Calculated properties

## K2Cd3SnP4 (potassium cadmium tin phosphide) (No. 8), (0 1 0) face, 8.6 Å thick film
HISS results
calculated smallest direct gap: 1.348 eV

## Cd2ZnO3 (cadmium zinc oxide) (No. 44)
r2SCAN results
mean Bader basin volume (Cd): 17.1 Å³
mean Bader basin volume (Zn): 11.1 Å³
mean Bader basin volume (O): 14.2 Å³